Computed values

Crystal & Symmetry & Theory & Net magnetic moment [μB/formula unit] \\
\hline
Ge$_{3}$Os$_{2}$ & Pbcn & DFT (r2SCAN) & 0.00 \\
O$_{6}$PbSr$_{4}$ & R-3c & DFT (r2SCAN) & 0.00 \\